DFT (r2SCAN) run on WNi7 (P-6m2) finished: ΔEf = 0.04 eV atom⁻¹